GW (G₀W₀@r2SCAN) gives orthorhombic SrYCuSe2S [Cmcm] a VBM quasiparticle weight Z of 0.73 and a QP weight at the CBM of 0.79. GW (G₀W₀@r2SCAN) gives orthorhombic BaLaAlO4 [P212121] a VBM quasiparticle weight Z of 0.77 and a QP weight at the CBM of 0.83. GW (G₀W₀@r2SCAN) predicts that LaPO4 [P21/c] has a VBM quasiparticle weight Z of 0.79. GW (G₀W₀@HSE06) predicts that tetragonal Ag3SbO4 [P4122] has a VBM quasiparticle weight Z of 0.77 and a QP weight at the CBM of 0.82.